DFT results

rhombohedral AlCTa$_{2}$ (R3m) was studied in r²SCAN, where its real part ε$_{1}$ of the complex permittivity for 633 nm light equals 8.6 and its imaginary permittivity ε″ at 633 nm equals 18.
Within r²SCAN, the (110) surface of GdMn4Al8 (I4/mmm) (ending in half a plane of Mn over 2 Al) is found to have a γ$_{surf}$ of 1.76 J/m2.
Within HSE06, Ti6PtPd (Pm-3) is found to have a computed bandgap of 0.00 eV.
Within r²SCAN, cubic CdLa$_{4}$Ru (F$\bar{4}$3m) is found to have a stiffness coefficient c$_{11}$ of 69.3 GPa, a stiffness coefficient c$_{12}$ of 39.3 GPa and a stiffness coefficient c$_{44}$ of 15.4 GPa.
HfTiTa14 (Cmmm) was studied in r²SCAN, where its real part ε$_{1}$ of the complex permittivity for 633 nm light equals -6.1 and its imaginary permittivity ε″ at 633 nm equals 6.5.
cubic Laves phase ScNi$_{2}$(111) grown on orthorhombic barium germanate (001) was studied in r2SCAN+rVV10, where its smallest cross-interface atomic separation equals 2.06 Å and its potential step due to the interface dipole equals 2.31 eV.
Within r²SCAN, orthorhombic CoFe$_{2}$ (Cmmm) is found to have a net magnetic moment μ of 2.43 μ_B/atom.
orthorhombic titanium monosilicide (210) grown on orthorhombic Ti$_{9}$Se$_{2}$(010) was studied in r2SCAN+rVV10, where its work of separation equals 2.26 J/m2, its smallest cross-interface atomic separation equals 2.52 Å and its V$_{CPD}$ equals 0.41 eV.
Within r²SCAN, alpha-tungsten carbide (at T = 300 K) is found to have a 50% quantile of the κ$_{L}$-weighted phonon frequency distribution of 159 cm⁻¹ and a 90% quantile of the κ$_{L}$-weighted phonon frequency distribution of 223 cm⁻¹.
orthorhombic AlO$_{6}$Sc$_{3}$ (Cmc2$_{1}$) was studied in r²SCAN, where its stiffness coefficient c$_{44}$ equals 66.9 GPa, its stiffness coefficient c$_{55}$ equals 65.9 GPa and its stiffness coefficient c$_{66}$ equals 34.9 GPa.
Within r2SCAN+rVV10 shifted to the HSE06 gap, trigonal BiCdCl$_{6}$Fr (P312) is found to have an ordinary index n$_{o}$ at 589 nm (E ⊥ c) of 1.83 and an index of refraction for c-polarized light (589 nm) of 1.82.
Within r²SCAN, monoclinic Al$_{2}$S$_{5}$Zn$_{2}$ (P2$_{1}$) is found to have a formation energy relative to the convex hull of 15 meV per atom, a cohesion energy of 3.91 eV/atom and a mass per unit volume of 3.06 g/cc.
tetragonal AgCuSnTe$_{4}$Zn (I$\bar{4}$) was studied in HSE06 + SOC, where its intrinsic Seebeck coefficient at 300 K equals -252 uV/K, its intrinsic Seebeck coefficient at 600 K equals -122 uV/K and its intrinsic Seebeck coefficient at 900 K equals -77 uV/K.
monoclinic platinum(IV) sulfate (C2/m) (at T = 300 K) was studied in r2SCAN+rVV10, where its 100 × F$_{cubic}$/F$_{harmonic}$ at classical thermal displacements equals 13.
hexagonal GaHfPd (P$\bar{6}$m2) was studied in PBEsol+DMFT, where its max. long-lived d moment (PM state) equals 0.000 μB, its maximum instantaneous local moment of a d shell equals 0.807 μB and its effective mass enhancement equals 1.008.
Within r²SCAN, orthorhombic gallium vanadate (Cmcm) is found to have a volume of 11.5 Å^3/atom.